Simulation summary

According to r2SCAN+rVV10, Sr(0001) [P6_3/mmc] on top of TaN(11-20) [P-62m], fit 2 has a minimum atom–atom distance between film and substrate of 2.37 angstrom.

According to DFT-r2SCAN, VFe4Rh (space group F-43m) has a distance between nearest iron atoms of 2.38 angstrom, a first-neighbor distance r(Fe–Rh) of 2.79 angstrom and a first-neighbor distance r(V–Fe) of 2.79 angstrom.

According to DFT-PBEsol, Pt3Au2Cu (space group P-3m1, no. 164) (-1% strain applied along the [1-100] axis) (remark: without LO-TO splitting) has a highest optical phonon frequency at Γ of 245 cm⁻¹.

At the DFT-r2SCAN level, a (221) slab of cubic argentous oxide (space group Pn-3m, no. 224) (a half layer of Ag termination above O, from the bulk band edges) shows an E_vac − E_CBM of 4.94 eV.

At the DFT-r2SCAN level, MgNiAl4 (space group Pmma) shows a nickel 3d density of states at the Fermi energy per eV per nickel atom of 0.22 and an aluminum 3p density of states at the Fermi energy per eV per aluminum atom of 0.19.

At the DFT-r2SCAN level, CuRhS2 (space group P21/m) shows a Vzz at the Cu nucleus of -9.64 ×10²¹ V/m², an EFG asymmetry (Cu) of 0.11, a Cu quadrupolar coupling constant CQ (absolute value) of 51.3 MHz, a highest ν_NQR(Cu) of 25.7 MHz, a Vzz at the Rh nucleus of 4.85 ×10²¹ V/m² and an EFG asymmetry (Rh) of 0.06.

At the DFT-PBEsol level, Hf2TiAu9 (space group P-3m1, no. 164) shows an E_f of -0.19 eV per atom.

According to DFT-r2SCAN, Ru-99 Mossbauer data on RuIr5B4 (space group C2/m, no. 12) has an isomer shift at Ru nuclei with respect to a metallic Ru absorber of -0.35 mm/s, a Ru quadrupole coupling constant of 0.25 mm/s, a Vzz at the Ru nucleus of 3.17 ×10²¹ V/m² and an EFG asymmetry (Ru) of 0.48.

At the r2SCAN+rVV10 level, a (100) slab of RhSnTe (space group P2_1/c, no. 14) (11.8 Å slab) shows an E_vac − E_CBM of 4.90 eV.

At the DFT-HSE06 level, TaNiGa (space group F-43m, no. 216) shows a computed band-gap energy of 0.46 eV.

At the DFT-r2SCAN level, La7Co2Zn2 (space group Cmmm) shows a number of electrons in occupied 5d states per La atom of 2.4, a lanthanum 5d band centre (filled states only, Fermi level at zero) of -1.38 eV, a number of electrons in occupied 4f states per La atom of 0.2, a lanthanum 4f band centre (filled states only, Fermi level at zero) of -1.17 eV, a number of electrons in occupied 3d states per Co atom of 7.9 and a cobalt 3d band centre (filled states only, Fermi level at zero) of -1.69 eV.

At the DFT-r2SCAN level, Cs2PdPu3O12 (space group C2/m) shows a net magnetization of 0.22 μB per atom.

According to DFT-r2SCAN, ferroelectric RDP has a Froehlich coupling parameter of the electron polaron of 3.37, an electron polaron binding energy of 208 meV, an e⁻ polaron eff. mass of 1.0 m0, a Fröhlich polaron coupling constant for holes of 16.5 and a mean polar LO phonon energy of 59 meV.

According to DFT-r2SCAN, Sr2Cu4BiSb3 (space group P-4m2) has an interband part of Im ε(ω) at a photon energy of 0.5 eV of 28, an interband part of Im ε(ω) at a photon energy of 0.75 eV of 18, an interband part of Im ε(ω) at a photon energy of 1 eV of 11, an interband part of Im ε(ω) at a photon energy of 1.25 eV of 6.1, an interband part of Im ε(ω) at a photon energy of 1.5 eV of 4.1 and an interband part of Im ε(ω) at a photon energy of 2 eV of 7.5.

At the r2SCAN+rVV10 level, the Sb(0001)/N-terminated TaN(10−12) (tungsten carbide type) interface shows a work of interfacial separation per unit area of 0.56 J/m², a work of adhesion (capped at twice the metal surface energy) of 0.56 J/m² and a film–substrate separation of 2.03 angstrom.

According to DFT-HSE06, Na6VI8 (space group Fm-3m, no. 225) has a computed smallest valence-to-conduction band separation at the same k-point of 4.03 eV and a computed SOC-corrected band gap of 4.00 eV.

According to r2SCAN+SOC, electrons in La3ONSe2 (space group C2/m) has a thermopower S with 1e+18 carriers/cm³ at room temperature of -510 uV/K, a thermopower S with 1e+19 carriers/cm³ at room temperature of -314 uV/K, a thermopower S with 1e+20 carriers/cm³ at room temperature of -145 uV/K and a thermopower S with 1e+21 carriers/cm³ at room temperature of -65 uV/K.

According to DFT-r2SCAN, Ca3Ag2In4 (space group C2/m, no. 12) has a L* (CIELAB colour) of 85, a CIELAB red-green coordinate a* of -1, a CIELAB yellow-blue coordinate b* of 10 and a chroma C* of 10.

At the DFT-r2SCAN level, Mg2ZnCdPt2O8 (space group Imm2, no. 44) (+1% strain applied along the [010] axis) shows a lowest Γ-point phonon frequency excluding acoustic modes (imaginary reported as negative) of 113.9 cm⁻¹, a mean electronic dielectric constant ε∞ of 4.966 and a static refractive index n(0) averaged over directions of 2.228.

At the MACE-MPA-0 (machine-learned potential) level, Pt2IrCu3 (space group P4/mmm, no. 123) shows a G_VRH of 64.06 GPa, a Young's modulus (Voigt–Reuss–Hill average) of 172.3 GPa, an elastic stiffness c11 of 317.0 GPa, an elastic stiffness c12 of 102.4 GPa, an elastic stiffness c13 of 161.2 GPa and an elastic stiffness c33 of 202.4 GPa.

According to r2SCAN+rVV10, amorphous As42Se58 (remark: a learned potential made the glass) has a high-frequency dielectric constant of 8.18 and a zero-frequency dielectric constant of 11.2.

According to DFT-r2SCAN, Li6ZnO4 (space group P4_2/nmc, no. 137) has a calculated density of 2.92 g/cm³, a formation energy ΔEcp relative to the most competing phases of -10 meV per atom and an energy of cohesion of 3.97 eV per atom.

According to DFT-r2SCAN, α-Y2NCl3 has a wavenumber of the highest-lying longitudinal polar phonon of 609 cm⁻¹.

At the HSE06+SOC level, CB electrons in δ-tripotassium hexafluoroaluminate shows a thermopower S with 1e+18 carriers/cm³ at 600 K of -507 uV/K, a thermopower S with 1e+19 carriers/cm³ at 600 K of -311 uV/K and a thermopower S with 1e+20 carriers/cm³ at 600 K of -133 uV/K.

According to r2SCAN+rVV10, Fm-3m LaS(100) on Cmce CoGe2(110) has a minimum atom–atom distance between film and substrate of 2.20 angstrom and a ΔΦ (LaS relative to CoGe2) of -2.51 eV.

At the PET-OMat-S (machine-learned potential) level, YBaCuFeO5 (space group P4mm, no. 99) (+2% axial strain along [001] at fixed cross-section) (remark: not the ground state) shows a lowest Γ-point phonon frequency excluding acoustic modes (imaginary reported as negative) of 80.83 cm⁻¹.

At the DFT-r2SCAN level, Y2Cu2Al (space group Immm) shows an atomic volume of 20.0 A^3/atom.

At the DFT-HSE06 level, Tl3AgCr4O14 (space group C2/c, no. 15) shows a computed smallest valence-to-conduction band separation at the same k-point of 2.86 eV, a computed SOC-corrected band gap of 2.81 eV and a computed lowest direct bandgap including spin-orbit interaction of 2.82 eV.

At the DFT-r2SCAN level, KY2CuS4 (space group Cmcm, no. 63) shows a calculated density of 3.73 g/cm³, a formation energy ΔEcp relative to the most competing phases of -23 meV per atom and an energy of cohesion of 5.03 eV per atom.

According to r2SCAN with HSE06 band edges, Se at the As position in Hf2RhIrAs2 (space group Pm, no. 6) (Wyckoff site 1b, x = 0.12, y = 0.5, z = 0.88, growth conditions minimizing the defect formation energy) has a formation energy with the Fermi level at midgap of 1.10 eV.

At the r2SCAN+rVV10 level, PtUSe4 (space group P2/m, no. 10) shows a selenium 4p band centre (filled states only, Fermi level at zero) of -3.30 eV.

According to r2SCAN+rVV10, C16H14CuN8 (space group P2_1/c, no. 14) has an effective mass of holes at 7° to the a-axis of 38 m0.